Simulation summary

compound & space group & theory & result \\
\hline
In$_{2}$S$_{2}$Se & R$\bar{3}$m & r2SCAN+D3(BJ) & direction-averaged hole mass m$_{h}$ (harmonic mean) 0.723 m_e; isotropic shear modulus μ (Hill approximation) 23.38 GPa; Hill Young's modulus E$_{H}$ 58.75 GPa; C11 120.5 GPa; C12 43.05 GPa \\
BaCaCoF6 & P-31c & r2SCAN+U & absolute value of the nuclear quadrupole coupling constant of calcium 2.27 MHz; frequency of the uppermost Ca NQR line 0.485 MHz; principal component of the electric field gradient at the cobalt site 9.65 ×10²¹ V/m²; η of the EFG at Co 0.00; absolute value of the nuclear quadrupole coupling constant of cobalt 98.0 MHz; frequency of the uppermost Co NQR line 21.0 MHz \\